r²SCAN+rVV10 run on Na4TeO5 (P-1) finished: net magnetization = 0.00 Bohr magnetons per atom
HSE06 hybrid DFT run on Cs2GdErTe4 (P-3m1) (remark: 4f levels left out) finished: calculated bandgap = 1.95 eV